Computed values

PdAl₅ [I4/mcm] was studied in r²SCAN, where its unit-cell volume equals 402.7 Å³ and its number of atoms in the cell equals 24.
W₄Ag [Fmmm] was studied in PET-OMat-S (machine-learned potential), where its unit cell volume (20 atoms) equals 328.6 Å³.
ZrSiO₄ [F4̄3m] was studied in r²SCAN, where its cell volume equals 560.5 Å³ and its number of formula units Z equals 4.
Within r2SCAN+rVV10, SrCaMgP2 [Cmc21] is found to have a volume of the unit cell (20 atoms) of 491.6 Å³.
Ba₃SrPb₂O₈ [Amm2] was studied in MACE-MPA-0 (machine-learned potential), where its unit-cell volume equals 504.7 Å³ and its number of formula units Z equals 2.
Within r2SCAN+D3(BJ), SnSb₂O₄ [R3̄m] is found to have a conventional cell volume (hexagonal axes, 21 atoms) of 329.9 Å³.
B2 IrGa was studied in r²SCAN, where its cell volume equals 27.72 Å³ and its number of atoms in the cell equals 2.
CSi₇ [R3] was studied in LDA (remark: doubtful: the cells may differ in a second way, such as a distortion that only some of them made, so their differences needn't come from the stated change), where its cell volume V (hexagonal axes, Z = 3) equals 357.9 Å³.